When Ba3La (space group Cmmm, orthorhombic) is calculated with HISS, the lowest zone-center optical phonon frequency (negative if imaginary) is 17.10 cm^-1.
When CuMoRhW (space group Pmmm, orthorhombic) is calculated with DFT (r2SCAN), the lowest zone-center optical phonon frequency (negative if imaginary) is 132.4 cm^-1, the λ is 1.431 and the mean free path le of conduction electrons at room temperature is 2.798 nm.